We ran DFT (r2SCAN) on Na8CmSi6O18 in R-3m and found that its total moment μ_tot is 6 μB per formula unit and its μ0M is 0.17 T.
We ran r2SCAN+rVV10 on CmH2I in #166 and found that its total moment μ_tot is 0.00 μB per formula unit.
When CmOI in #129 is calculated with r2SCAN+rVV10, the total moment μ_tot is 0.00 μB per formula unit.
When AcCm3(PO4)4 in #8 is calculated with DFT (r2SCAN), the total moment μ_tot is 7 μB per formula unit and the μ0M is 0.25 T.